{"formula": "tetragonal Cu2ZnSnS4", "sg": "I-4, no. 82", "xc": "HSE06", "unit cell volume [Å³]": 322.6, "number of atoms in the cell": 16}
{"formula": "orthorhombic CdFe2O4", "sg": "Imma, no. 74", "xc": "SevenNet-l3i5 (machine-learned potential)", "cell volume V [Å³]": 343.9, "number of formula units Z": 4}
{"formula": "monoclinic CoNiCu5", "sg": "Cm, no. 8", "xc": "r2SCAN", "volume of the conventional unit cell [Å³]": 157.5, "number of atoms in the cell": 14}
{"formula": "hexagonal Au2InBi2", "sg": "P6_3/mmc, no. 194", "xc": "PET-OMat-S (machine-learned potential)", "unit-cell volume (10 atoms) [Å³]": 271.3}
{"formula": "Pd3PtSe4S4", "sg": "P-1", "xc": "PBEsol", "unit cell volume [Å³]": 247.5, "number of formula units Z": 1}
{"formula": "Hf2IrCu", "sg": "P21/m", "xc": "r2SCAN", "cell volume V (8 atoms) [Å³]": 139.9}
{"formula": "tetragonal CaSc4Pd5", "sg": "P4/mmm, no. 123", "xc": "r2SCAN", "unit-cell volume [Å³]": 186.3, "number of atoms in the cell": 10, "volume per atom [Å³]": 18.63}
{"formula": "VNiGe", "sg": "P-6m2", "xc": "r2SCAN", "cell volume (3 atoms) [Å³]": 37.95}
{"formula": "monoclinic Mg2Pd2Ag3Au9", "sg": "C2, no. 5", "xc": "EAM (force field)", "cell volume V (32 atoms) [Å³]": 543.9}
{"formula": "tetragonal NaFe2F6", "sg": "P4_2nm, no. 102", "xc": "r2SCAN+U", "volume of the conventional unit cell (18 atoms) [Å³]": 223.6}
{"formula": "tetragonal RbPbInP2", "sg": "P-4m2, no. 115", "xc": "PBEsol", "cell volume V (5 atoms) [Å³]": 179.4}
{"formula": "rhombohedral MgTi2I6", "sg": "R-3m, no. 166", "xc": "r2SCAN+rVV10", "cell volume (hexagonal axes) [Å³]": 905.8, "number of formula units Z": 3, "volume per atom [Å³]": 33.55}